Simulation summary

When Pr₂O₂(CN₂) [P-3m1] is calculated with r2SCAN (remark: 4f levels left out), the computed bandgap energy is 4.08 eV.